- Bi4P2Se3S (Cm): PET-OMAD-S (machine-learned potential) unit cell volume (20 atoms) 508.2 Å³, volume per atom 25.41 Å³
- K5Na7O6 (potassium sodium oxide) (P1): r2SCAN meta-GGA volume of the conventional unit cell 312.3 Å³, number of formula units Z 1